## TiAs in Fm-3m
r2SCAN meta-GGA results
volume of the unit cell (8 atoms): 138.6 Å³